r2SCAN run on CuF2 (C2/m, #12) finished: net magnetic moment μ = 0.00 μ_B/atom
r2SCAN+rVV10 run on Ca4Mg3H14 (P-62m, #189) finished: net magnetic moment μ = 0.00 μ_B/atom
r2SCANh run on Zn26AuO27 (I4/mmm) (remark: the magnetic order is undecided) finished: net magnetic moment μ = 0.02 μ_B/atom
r2SCAN+rVV10 run on NaSrSn3GeAs4 (R3m) finished: net magnetic moment μ = 0.00 μ_B/atom
MS2 run on NiCl2 (P63mc, #186), 2D form, 3-layer slab finished: net magnetic moment μ = 0.67 μ_B/atom
PBEsol run on HMnOBr (Cmc21) finished: net magnetic moment μ = 0.00 μ_B/atom
r2SCAN+U run on Zn3Fe2(SeO3)6 (P21/c, #14) finished: net magnetic moment μ = 0.00 μ_B/atom
r2SCAN run on NaBaB3O6 (C2221, #20) finished: net magnetic moment μ = 0.00 μ_B/atom
r2SCAN run on Sr3(BO3)2 (R-3c, #167) finished: net magnetic moment μ = 0.00 μ_B/atom
PBEsol run on Rh3Co13 (Cmm2, #35), (010) biaxial strain, ε = -1% finished: net magnetic moment μ = 1.38 μ_B/atom
r2SCAN run on Y3Fe2Al4 (P-1, #2) finished: net magnetic moment μ = 0.51 μ_B/atom
r2SCAN+U+rVV10 run on VO(OH)2 (C2/c, #15) finished: net magnetic moment μ = 0.17 μ_B/atom
r2SCAN+rVV10 run on Mg2CdTeSe2 (Imm2) finished: net magnetic moment μ = 0.00 μ_B/atom
r2SCAN+U run on Ba2Co(AsO4)2 (P-1, #2) finished: net magnetic moment μ = 0.00 μ_B/atom
HSE06+D3 run on InBrF2 (C2/m, #12) finished: net magnetic moment μ = 0.00 μ_B/atom
r2SCAN run on VCoSi (Pnma, #62) finished: net magnetic moment μ = 0.00 μ_B/atom
r2SCAN+rVV10 run on patronite VS4 (C2/c) finished: net magnetic moment μ = 0.00 μ_B/atom
r2SCAN run on ScTi2Ga4 (I4/mmm, #139) finished: net magnetic moment μ = 0.00 μ_B/atom
PBE+U run on MoI2 (Cmce, #64) (remark: it relaxed far from the starting structure) finished: net magnetic moment μ = 0.22 μ_B/atom
r2SCAN run on BaOsCoO6 (P312, #149), (11-20) surface plane, 7.6 Å thick finished: net magnetic moment μ = 0.33 μ_B/atom
PBEsol run on Co7Ag (Fmm2), +3% biaxial strain in the (001) plane finished: net magnetic moment μ = 1.43 μ_B/atom
r2SCAN run on Cr2ZrSe4 (C2/m, #12) finished: net magnetic moment μ = 1.08 μ_B/atom
LAK run on LiCaP (Imm2, #44) finished: net magnetic moment μ = 0.00 μ_B/atom
HSE06 run on NiSO4 (Cmcm, #63) (remark: in its own antiferromagnetic order) finished: net magnetic moment μ = 0.00 μ_B/atom